DFT results

Calculations on SrMg2F6 (Pnma, no. 62) (temperature: 300) with r2SCAN yield a κ_lat along the highest-conductivity axis (T = 300 K, r²SCAN) of 5.52 W/(m K), a Tr(κ_L)/3 of the isotopically pure material at 300 K (BTE, r2SCAN functional) of 4.44 W/(m K), a four-phonon scattering rate of heat-carrying phonons normalized to their total rate at 300 K (Boltzmann equation, r2SCAN functional) of 5.0 %, a thermal-conductivity-weighted median phonon mean free path at 300 K from r2SCAN BTE calculations of 24.1 nm, a lattice thermal conductivity κ_a at 300 K from r2SCAN BTE calculations of 3.72 W/(m K) and a component of the lattice thermal conductivity tensor along b at 300 K (DFT-r2SCAN, BTE) of 5.52 W/(m K).